Calculated properties

Crystal & Symmetry & Theory & Resistivity times mean free path along worst axis [×10⁻¹⁶ Ω m²] & Spin polarisation of current [%] \\
\hline
tetragonal La$_{5}$Si$_{4}$ & P4$_{1}$2$_{1}$2 & DFT-r2SCAN & 61.7 & 20 \\